Task: estimate the r2SCAN meta-GGA result for La8Ge5Te (I-4).
Answer: relative mass increase Δm/m_0 for the first Mg uptake step 1.1 %